Cd6SeTe5 (P3m1) | GGA-PBEsol | conventional cell volume: 394.1 Å³ | number of atoms in the cell: 12
cubic InP (No. 216) | HSEsol | conventional cell volume (Z = 4): 200.2 Å³
t-Se | r2SCANh | conventional cell volume (3 atoms): 89.97 Å³
Ag3CuDyMg5 (No. 160) | r²SCAN | conventional cell volume (hexagonal axes): 579.6 Å³ | number of formula units Z: 3
Al2As5BGaIn (No. 8) | TM (remark: doubtful: the cell isn't fully relaxed) | conventional cell volume (Z = 2): 428.8 Å³ | volume per atom: 21.44 Å³
As2CaCd2 (No. 164) | GGA-PBE | conventional cell volume (5 atoms): 124.1 Å³ | volume per atom: 24.81 Å³
cubic perovskite Cl3CsHg | PBEsol+SOC | conventional cell volume (Z = 1): 145.6 Å³
Al5Ba5Pb (No. 187) | r²SCAN | conventional cell volume (11 atoms): 360.6 Å³ | volume per atom: 32.78 Å³
AlAs4B3 (No. 215) | GGA-PBEsol | conventional cell volume: 127.2 Å³ | number of atoms in the cell: 8
NP3Ta2Ti2 (No. 139) | LDA | conventional cell volume: 225.2 Å³ | number of atoms in the cell: 16 | volume per atom: 14.07 Å³
Zr2RhAu (P4/mmm) | MS-PBEl | conventional cell volume (4 atoms): 73.91 Å³
ZnPdNiIn (F-43m) | HSE06 | conventional cell volume (Z = 4): 237.0 Å³